Calculated properties

* CsCl-type CaCd: PET-MAD-S 1.6 (machine-learned potential) mean atomic volume 28 A^3/atom